Simulation summary

Formula  Symmetry  System  Theory  Work function φ [eV]
Zr3InC(011) surface  Cmcm  top layer Zr, then Zr and Zr  r2SCAN  3.61
MgV2O5(011) surface  Cmcm  -  r2SCAN  5.14